DFT results

DFT-r2SCAN gives Dy<sub>3</sub>Rh<sub>7</sub>Si<sub>4</sub> [#12] a cell volume (28 atoms) of 449.1 Å³ and a volume per atom of 16.04 Å³.